titanium monophosphide (#225) | PBEsol | unit cell volume: 119.8 Å³ | number of formula units Z: 4